Cu2Te3 (R-3m) by r2SCAN+rVV10 → elastic tensor component C11 111 GPa, elastic tensor component C12 45.5 GPa, elastic tensor component C13 51.5 GPa, elastic tensor component C33 78.9 GPa, elastic tensor component C44 8.6 GPa, elastic tensor component C14 -7.9 GPa